Calculated properties

At the r²SCAN+rVV10 level, monoclinic Pd5IrTe12 in No. 12 shows an atomic volume of 25.6 A^3/atom.

According to GFN1-xTB (tight binding), Ti2HfVN4 in R3m (remark: doubtful: it relaxed to a cell whose proportions differ from the given one's by over 8%) has an atomic volume of 8.9 A^3/atom.

According to r2SCAN meta-GGA, tetragonal Ta2Si3As in No. 129 has an atomic volume of 15.7 A^3/atom.

At the PET-MAD-S 1.6 (machine-learned potential) level, trigonal RbLiHgF6 in No. 149 shows an atomic volume of 17.4 A^3/atom.

At the BEEF-vdW level, monoclinic Co2NiSn3 in No. 12 shows an atomic volume of 16.9 A^3/atom.

At the HSE06 hybrid DFT level, orthorhombic Mn2VO5 in No. 62 shows an atomic volume of 12.2 A^3/atom.

At the DFT-LDA level, trigonal Ba2SrSb2 in No. 164 shows an atomic volume of 39.7 A^3/atom.

At the PET-OMat-S (machine-learned potential) level, Mg2SeTe in R3m (-3.6% biaxial strain in the (0001) plane) shows an atomic volume of 29.2 A^3/atom.

At the r2SCAN meta-GGA level, orthorhombic Li3MoO4 in No. 59 shows an atomic volume of 10.2 A^3/atom.

At the HISS level, orthorhombic Zn3S2Se in No. 44 shows an atomic volume of 20.6 A^3/atom.

According to r2SCAN meta-GGA, tetragonal ordered Mn2RuAl1.5Ga1.5 in No. 139 has an atomic volume of 13.7 A^3/atom.

According to PET-OMat-S (machine-learned potential), Ca3TaN3 in Cmcm has an atomic volume of 17.3 A^3/atom.

At the r2SCAN meta-GGA level, hexagonal Rh3Al in No. 194 shows an atomic volume of 13.7 A^3/atom.

At the r²SCAN+rVV10 level, trigonal NaSrCu2Sb2 in No. 164 shows an atomic volume of 24.7 A^3/atom.

According to r2SCAN meta-GGA, orthorhombic NaTa12Nb4W5TeSe in No. 38 has an atomic volume of 18.1 A^3/atom.

At the WC level, MgCd2S3 in P-3m1 shows an atomic volume of 19.1 A^3/atom.